First-principles data

Ga2GeB2O8 in #14 by DFT (r2SCAN) -> shear modulus 110 GPa, Young's modulus 277 GPa
Fe6Be27B4 (iron beryllium boride) in #166 by DFT (r2SCAN) -> shear modulus 162 GPa, Young's modulus 363 GPa